DFT results

r2SCAN shifted to the HSE06 gap run on Tb4N2Se3 [C2/m, monoclinic] (remark: 4f levels left out) finished: calculated onset above band gap = 0.73 eV, onset of direct absorption at 10 per μm = 3.47 eV, direct absorption at 589 nm = 0.00 per μm, efficiency of an ideal solar cell 0.5 μm thick by direct absorption = 7.5 %
r2SCAN shifted to the HSE06 gap run on LiMnRuO6 [C2, monoclinic] finished: calculated onset above band gap = 0.03 eV, onset of direct absorption at 10 per μm = 1.75 eV, direct absorption at 589 nm = 13 per μm, efficiency of an ideal solar cell 0.5 μm thick by direct absorption = 29.9 %
r2SCAN shifted to the HSE06 gap run on Ag2Mg3(AsO4)3 [C2/c, monoclinic] finished: calculated onset above band gap = 0.13 eV, onset of direct absorption at 10 per μm = 3.20 eV, direct absorption at 589 nm = 0.00 per μm, efficiency of an ideal solar cell 0.5 μm thick by direct absorption = 7.5 %
r2SCAN+rVV10 shifted to the HSE06 gap run on KMgAlSb2 [C2/m, monoclinic] finished: calculated onset above band gap = 0.12 eV, onset of direct absorption at 10 per μm = 2.29 eV, direct absorption at 589 nm = 6.5 per μm, efficiency of an ideal solar cell 0.5 μm thick by direct absorption = 28.2 %